Crystal; Space group; Method; Net magnetic moment [μB/formula unit]
trigonal LiAgNpCl6; P-31c, no. 163; r2SCAN+U; 3.00
triclinic Re6Te3Se8; P1, no. 1; r2SCAN+rVV10; 0.00